Simulation summary

We ran r2SCAN+rVV10 on HfTeSe in P3m1 and found that its volume of the conventional unit cell is 84.27 Å³ and its number of formula units Z is 1.